{"compound": "KCdPO₄", "space_group": "No. 82", "method": "optB88-vdW", "conventional cell volume (Z = 2) [Å³]": 251.7, "volume per atom [Å³]": 17.98}